Simulation summary

crystal & symmetry & theory & result \\
\hline
Co-Ni-Rh compound Co$_2$Ni$_5$Rh & Pbam & r2SCAN meta-GGA & distance to the convex hull 12 meV atom⁻¹; cohesive energy of the solid 4.77 eV/atom; DOS at the Fermi level 0.77 per eV per atom; unenhanced Sommerfeld coefficient γ 14.48 mJ/(mol K²); mass density 9.59 g/cm³ \\
Ti-Rh-Au compound Ti$_2$Rh$_5$Au & Pbam & r2SCAN meta-GGA & distance to the convex hull 0.0 meV atom⁻¹; cohesive energy of the solid 5.64 eV/atom; DOS at the Fermi level 0.65 per eV per atom; unenhanced Sommerfeld coefficient γ 12.32 mJ/(mol K²); mass density 11.68 g/cm³; spin-orbit-corrected formation energy per atom -0.648 eV/atom \\
CaNi$_3$ZnC (calcium nickel zinc carbide) & P6/mmm & r2SCAN meta-GGA & distance to the convex hull 0.0 meV atom⁻¹; cohesive energy of the solid 4.45 eV/atom; DOS at the Fermi level 0.27 per eV per atom; unenhanced Sommerfeld coefficient γ 3.84 mJ/(mol K²); mass density 6.46 g/cm³ \\
Hf$_2$Al$_3$C$_4$ (hafnium aluminum carbide) & P6$_3$/mmc & r2SCAN meta-GGA & distance to the convex hull 0.0 meV atom⁻¹; cohesive energy of the solid 6.61 eV/atom; DOS at the Fermi level 0.09 per eV per atom; unenhanced Sommerfeld coefficient γ 1.98 mJ/(mol K²); mass density 7.65 g/cm³; spin-orbit-corrected formation energy per atom -0.617 eV/atom \\
MgMoRh6 & P4/mmm & r2SCAN meta-GGA & distance to the convex hull 24 meV atom⁻¹; cohesive energy of the solid 5.26 eV/atom; DOS at the Fermi level 1.03 per eV per atom; unenhanced Sommerfeld coefficient γ 19.52 mJ/(mol K²); mass density 10.83 g/cm³ \\
Nb-Pt-Cu-Zn compound NbPtCuZn & F$\bar{4}$3m & r2SCAN meta-GGA & distance to the convex hull 82 meV atom⁻¹; cohesive energy of the solid 4.73 eV/atom; DOS at the Fermi level 0.21 per eV per atom; unenhanced Sommerfeld coefficient γ 1.96 mJ/(mol K²); mass density 11.75 g/cm³; spin-orbit-corrected formation energy per atom -0.357 eV/atom \\
Na$_{14}$LiBa$_{14}$N$_6$ (sodium lithium barium nitride) & Fm$\bar{3}$m & r2SCAN meta-GGA & distance to the convex hull 0.0 meV atom⁻¹; cohesive energy of the solid 2.45 eV/atom; DOS at the Fermi level 0.53 per eV per atom; unenhanced Sommerfeld coefficient γ 43.4 mJ/(mol K²); mass density 2.70 g/cm³ \\
Hf$_4$TaC$_5$ (hafnium tantalum carbide) & R$\bar{3}$m & r2SCAN meta-GGA & distance to the convex hull 12 meV atom⁻¹; cohesive energy of the solid 8.17 eV/atom; DOS at the Fermi level 0.18 per eV per atom; unenhanced Sommerfeld coefficient γ 4.3 mJ/(mol K²); mass density 13.02 g/cm³; spin-orbit-corrected formation energy per atom -1.025 eV/atom \\
TaMoGaC (tantalum molybdenum gallium carbide) & P$\bar{6}$m2 & r2SCAN meta-GGA & distance to the convex hull 89 meV atom⁻¹; cohesive energy of the solid 6.36 eV/atom; DOS at the Fermi level 0.38 per eV per atom; unenhanced Sommerfeld coefficient γ 3.56 mJ/(mol K²); mass density 10.81 g/cm³; spin-orbit-corrected formation energy per atom -0.347 eV/atom \\
Ti-Ni-Zn compound Ti$_6$NiZn$_5$ & Immm & r2SCAN meta-GGA & distance to the convex hull 45 meV atom⁻¹; cohesive energy of the solid 3.58 eV/atom; DOS at the Fermi level 0.53 per eV per atom; unenhanced Sommerfeld coefficient γ 15.0 mJ/(mol K²); mass density 6.18 g/cm³ \\
Sr-Ag-Au-Bi compound Sr$_2$AgAuBi$_2$ & P3m1 & r2SCAN+rVV10 & distance to the convex hull 0.0 meV atom⁻¹; cohesive energy of the solid 3.43 eV/atom; DOS at the Fermi level 0.03 per eV per atom; unenhanced Sommerfeld coefficient γ 0.48 mJ/(mol K²); mass density 8.49 g/cm³; spin-orbit-corrected formation energy per atom -0.751 eV/atom \\
Sc-Zr-Ag compound ScZr$_2$Ag & Pmma & r2SCAN meta-GGA & distance to the convex hull 44 meV atom⁻¹; cohesive energy of the solid 4.66 eV/atom; DOS at the Fermi level 0.78 per eV per atom; unenhanced Sommerfeld coefficient γ 7.36 mJ/(mol K²); mass density 6.38 g/cm³ \\
GdCuSi2 & Cmcm & r2SCAN meta-GGA & distance to the convex hull 20 meV atom⁻¹; cohesive energy of the solid 4.93 eV/atom; DOS at the Fermi level 0.22 per eV per atom; unenhanced Sommerfeld coefficient γ 2.08 mJ/(mol K²); mass density 6.75 g/cm³ \\
Sr-Pd-Sn compound SrPd$_2$Sn & R$\bar{3}$m & r2SCAN meta-GGA & distance to the convex hull 11 meV atom⁻¹; cohesive energy of the solid 4.05 eV/atom; DOS at the Fermi level 0.50 per eV per atom; unenhanced Sommerfeld coefficient γ 4.76 mJ/(mol K²); mass density 7.24 g/cm³; spin-orbit-corrected formation energy per atom -0.730 eV/atom \\
NiPd9Zn2 & P4/mmm & r2SCAN meta-GGA & distance to the convex hull 44 meV atom⁻¹; cohesive energy of the solid 3.91 eV/atom; DOS at the Fermi level 1.04 per eV per atom; unenhanced Sommerfeld coefficient γ 29.4 mJ/(mol K²); mass density 11.07 g/cm³ \\
MgVRh2 & Fm-3m & r2SCAN meta-GGA & distance to the convex hull 63 meV atom⁻¹; cohesive energy of the solid 4.78 eV/atom; DOS at the Fermi level 0.70 per eV per atom; unenhanced Sommerfeld coefficient γ 6.60 mJ/(mol K²); mass density 8.30 g/cm³ \\